Simulation summary

intermetallic ZrCu3 [Pmmn] was studied in r2SCAN meta-GGA, where its real part of the dielectric function at 633 nm equals 3.4 and its imaginary dielectric function ε2(633 nm) equals 17.